DFT results

Within r2SCAN, B19 VPt (Pmma) is found to have a unit cell volume (Z = 2) of 57.36 Å³.
Within r²SCAN+rVV10, Sc2Te3 (scandium telluride) (P2/m) is found to have a unit cell volume (Z = 8) of 1197 Å³.
FeSb3O6 (Cmc2_1) was studied in r²SCAN+U, where its unit cell volume (40 atoms) equals 650.4 Å³.
AlB2-type ScB2 (P6/mmm) was studied in vdW-DF-cx, where its unit cell volume (3 atoms) equals 29.82 Å³ and its volume per atom equals 9.940 Å³.
CaYMnGe2 (Cmcm) was studied in r2SCAN, where its unit cell volume equals 437.8 Å³, its number of atoms in the cell equals 20 and its volume per atom equals 21.89 Å³.
Within PBEsol, intermetallic RuGa2 (P4/mmm) is found to have a unit cell volume of 47.97 Å³ and a number of formula units Z of 1.
intermetallic La2Ag3Sn6 (I4mm) was studied in PET-OMat-S (machine-learned potential), where its unit cell volume (Z = 2) equals 581.6 Å³.
intermetallic TiCu (R-3m) was studied in SevenNet-l3i5 (machine-learned potential), where its unit cell volume (hexagonal axes, Z = 3) equals 89.59 Å³ and its volume per atom equals 14.93 Å³.
ordered In0.5Al0.5YN2 (P3m1) was studied in PET-OMat-S (machine-learned potential), where its unit cell volume (8 atoms) equals 127.2 Å³.
Ir5SiSb2 (I4/mcm) was studied in r2SCAN, where its unit cell volume (Z = 4) equals 521.9 Å³.
Within r2SCAN, Ag2SnS2Se (Cmc2_1) is found to have a unit cell volume of 613.4 Å³ and a number of atoms in the cell of 24.
ilmenite-type CuVO3 (R-3) was studied in r²SCAN+rVV10, where its unit cell volume (hexagonal axes, Z = 6) equals 291.9 Å³ and its volume per atom equals 9.730 Å³.
TmTe (thulium telluride) (P-6m2) was studied in r2SCAN, where its unit cell volume (Z = 1) equals 56.28 Å³.
Zn2P2S6 (P-1) was studied in r²SCAN+rVV10, where its unit cell volume (Z = 1) equals 212.2 Å³.
Within RPBE, orthorhombic GeS2 (Fdd2) (remark: it relaxed far from the starting structure) is found to have a unit cell volume (72 atoms) of 2292 Å³.
Within PBE, Ni (Fm-3m) is found to have a unit cell volume of 43.42 Å³ and a number of atoms in the cell of 4.